{"formula": "Ag₂AlBS₄", "sg": "I4̄, no. 82", "xc": "DFT-HSE06", "magnetic moment [μB/formula unit]": 0.00}
{"formula": "Hg4OF2", "sg": "Cc", "xc": "r²SCAN+rVV10", "magnetic moment [μB/formula unit]": 0.00}
{"formula": "CsCl-type DyAl", "xc": "DFT-r2SCAN", "remark": "4f moments left out", "magnetic moment [μB/formula unit]": 0.00}
{"formula": "PtRuSbTe3", "sg": "P21", "xc": "r²SCAN+rVV10", "magnetic moment [μB/formula unit]": 0.00}
{"formula": "YScFe₄", "sg": "F4̄3m, no. 216", "xc": "revPBE", "magnetic moment [μB/formula unit]": 5.42}
{"formula": "Co₆GeSi₅", "sg": "Pmm2, no. 25", "xc": "DFT-PBEsol", "remark": "another spin order may be lower", "magnetic moment [μB/formula unit]": 2.31}
{"formula": "Sc₉Re₁₂Ir₈N₆", "sg": "P312, no. 149", "xc": "DFT-r2SCAN", "magnetic moment [μB/formula unit]": 0.00}
{"formula": "Ba₂MgNpO₆", "sg": "Fm3̄m, no. 225", "xc": "r²SCAN+U", "magnetic moment [μB/formula unit]": 0.00}
{"formula": "PtNi₂Co₃", "sg": "P4/mmm, no. 123", "xc": "WC", "remark": "another spin order may be lower", "magnetic moment [μB/formula unit]": 6.79}
{"formula": "Mo₂Ru₇Co", "sg": "P3m1, no. 156", "xc": "DFT-PBEsol", "magnetic moment [μB/formula unit]": 0.39}
{"formula": "Li₂CuBN₂", "sg": "I4/mmm, no. 139", "xc": "DFT-HSE06", "magnetic moment [μB/formula unit]": 0.00}
{"formula": "Ba₃Sc₂O₅S", "sg": "P4/mmm, no. 123", "xc": "DFT-r2SCAN", "magnetic moment [μB/formula unit]": 0.00}
{"formula": "CrGa₂Te₄", "sg": "P3̄m1, no. 164", "xc": "rVV10", "magnetic moment [μB/formula unit]": 3.48}
{"formula": "TiMnFe4Si2", "sg": "I41/amd", "xc": "DFT-PBE", "magnetic moment [μB/formula unit]": 3.00}
{"formula": "L12 PtNi₃", "sg": "Pm3̄m, no. 221", "xc": "PBEsol+SOC", "magnetic moment [μB/formula unit]": 2.18}
{"formula": "YCo2GaC", "sg": "Cmcm", "xc": "DFT-r2SCAN", "magnetic moment [μB/formula unit]": 0.00}
{"formula": "L12 TiCo3", "sg": "Pm-3m", "xc": "DFT (LDA)", "magnetic moment [μB/formula unit]": 2.58}
{"formula": "Ti₅Mn₄Cu", "sg": "P4/mmm, no. 123", "xc": "DFT-PBEsol", "remark": "other calculations of this phase find no net moment", "magnetic moment [μB/formula unit]": 1.29}
{"formula": "BiNi₃F₁₂", "sg": "Im3̄m, no. 229", "xc": "PBE+U", "remark": "another spin order may be lower", "magnetic moment [μB/formula unit]": 4.99}
{"formula": "ZrC₂O₅", "sg": "P1̄, no. 2", "xc": "r²SCAN+rVV10", "magnetic moment [μB/formula unit]": 0.00}
{"formula": "YNiI", "sg": "P3̄m1, no. 164", "xc": "r²SCAN+rVV10", "magnetic moment [μB/formula unit]": 0.00}
{"formula": "Tl2BrF", "sg": "I-4m2", "xc": "rev-vdW-DF2", "magnetic moment [μB/formula unit]": 0.00}
{"formula": "lithium carbide", "sg": "Cmce, no. 64", "xc": "DFT-r2SCAN", "magnetic moment [μB/formula unit]": 0.00}
{"formula": "SrRhPb₃", "sg": "I4mm, no. 107", "xc": "DFT-PBEsol", "magnetic moment [μB/formula unit]": 0.00}